First-principles data

KBe<sub>2</sub>BO<sub>3</sub>H<sub>2</sub> (R32)
functional: GGA-PBE
cell volume V (hexagonal axes): 318.8 Å³
number of formula units Z: 3
volume per atom: 11.81 Å³

Ru<sub>4</sub>CoAl<sub>5</sub> (P4/mmm)
functional: DFT-LDA
cell volume V: 125.6 Å³
number of atoms in the cell: 10
volume per atom: 12.56 Å³

SrLaCuO<sub>4</sub> (Cmcm)
functional: r²SCAN
cell volume V: 367.5 Å³
number of formula units Z: 4

Ge<sub>2</sub>SiC (R3m)
functional: GGA-PBEsol
remark: doubtful: it relaxed to a cell whose proportions differ from the given one's by over 8%
cell volume V (hexagonal axes, 12 atoms): 197.0 Å³

Nb<sub>4</sub>Fe<sub>2</sub>N (Fd-3m)
functional: r²SCAN
cell volume V (Z = 16): 1596 Å³

SrCu3Ga2 (Cmcm)
functional: r²SCAN
cell volume V (Z = 4): 421.2 Å³

Ag<sub>2</sub>P<sub>2</sub>O<sub>7</sub> (C2/m)
functional: MACE-MPA-0 (machine-learned potential)
cell volume V (22 atoms): 302.6 Å³

IrSnSe<sub>4</sub> (P2/m)
functional: r²SCAN+D3(BJ)
cell volume V: 133.0 Å³
number of formula units Z: 1

TaNbCr2Mo8 (C2/m)
functional: N12
cell volume V: 363.4 Å³
number of formula units Z: 2

BiSbNb<sub>2</sub>Cl<sub>16</sub> (C2)
functional: PBE+D3(BJ)
cell volume V: 1148 Å³
number of formula units Z: 2

ZnFeInO4 (R3m)
functional: r²SCAN
cell volume V (hexagonal axes): 247.8 Å³
number of atoms in the cell: 21

TaMo<sub>4</sub> (I4/m)
functional: r²SCAN
cell volume V: 160.4 Å³
number of formula units Z: 2